Q: What does r2SCAN give for Bi3O3(PO4) in C2/m?
A: The mean electron effective mass is 0.55 electron masses.

Task: estimate the r2SCAN+rVV10 result for Sc(SH)S in Cmc21.
Answer: mean electron effective mass 1.00 electron masses